Computed values

| formula | theory | remark | result |
|---|---|---|---|
| α-W(110)/Ir2Si(001), coincidence cell 2 | r2SCAN+rVV10 | - | work of separation 4.93 J m⁻²; minimum interfacial distance 2.51 angstrom; contact potential difference Φ(film) − Φ(substrate) -0.0910 eV |
| P213 CoSi(110) on R-3m RbErS2(10-14) | r2SCAN+rVV10 | this method failed a lab check: work of separation | work of separation 0.73 J m⁻² |
| CuZn(110) on N-ended TaN(11−21) (ε-TaN structure) | r2SCAN+rVV10 | - | work of separation 2.10 J m⁻²; work of adhesion (limited to the metal's work of cohesion) 2.10 J m⁻²; θc 73 degrees; interface distance d_int 1.27 angstrom |
| SiC2N4(100)/rhombohedral InSe(0001) | r2SCAN+rVV10 | - | work of separation 0.0565 J m⁻²; minimum interfacial distance 2.55 angstrom; dipole potential step across the interface 1.55 eV |